Calculated properties

Na4Ca2TiAs4 (space group Cc) by r2SCAN+rVV10 => energy above the convex hull 0.0 meV per atom, atomisation energy per atom 3.35 eV/atom, mass density 3.12 g/cc
tetragonal RaFeBr4 (space group I4_122) by r2SCAN+U+rVV10 => energy above the convex hull 91 meV per atom, mass density 4.25 g/cc, energy of formation including the spin-orbit interaction -1.578 eV/atom
monoclinic Sr6BiSb2P (space group P2_1/c) by r2SCAN+rVV10 => energy above the convex hull 70 meV per atom, atomisation energy per atom 3.50 eV/atom, mass density 4.29 g/cc, energy of formation including the spin-orbit interaction -1.166 eV/atom
X1-yttrium oxyorthosilicate by r2SCAN => energy above the convex hull 12 meV per atom, atomisation energy per atom 7.03 eV/atom, mass density 4.75 g/cc [measured: Y2SiO5 (C2/c): density = 4.54 g/cm³]
rhombohedral Li4CeY3S8 (space group R-3m) by r2SCAN => energy above the convex hull 15 meV per atom, atomisation energy per atom 4.99 eV/atom, mass density 3.42 g/cc
AgPuO3 (space group Pnma) by r2SCAN+U => energy above the convex hull 140 meV per atom, mass density 9.47 g/cc
orthorhombic BaGeOF4 (space group Pbcm) by r2SCAN => energy above the convex hull 0.0 meV per atom, atomisation energy per atom 4.98 eV/atom, mass density 5.31 g/cc
rhombohedral Ac6OsO12 (space group R-3) by r2SCAN => energy above the convex hull 12 meV per atom, atomisation energy per atom 6.47 eV/atom, mass density 8.66 g/cc, energy of formation including the spin-orbit interaction -3.135 eV/atom
trigonal Eu2TeI2 (space group P-3m1) by r2SCAN+rVV10 => energy above the convex hull 10 meV per atom, atomisation energy per atom 3.93 eV/atom, mass density 5.70 g/cc, energy of formation including the spin-orbit interaction -1.875 eV/atom
cubic Cs4CaCd3Cl12 (space group Im-3m) by r2SCAN+rVV10 => energy above the convex hull 0.0 meV per atom, atomisation energy per atom 3.32 eV/atom, mass density 3.82 g/cc
trigonal Rb3Na(SeO3)2 (space group P-3m1) by r2SCAN => energy above the convex hull 0.0 meV per atom, atomisation energy per atom 3.70 eV/atom, mass density 3.82 g/cc
monoclinic Rb3Sr2BiO6 (space group C2/m) by r2SCAN => energy above the convex hull 0.0 meV per atom, atomisation energy per atom 4.04 eV/atom, mass density 5.54 g/cc, energy of formation including the spin-orbit interaction -1.909 eV/atom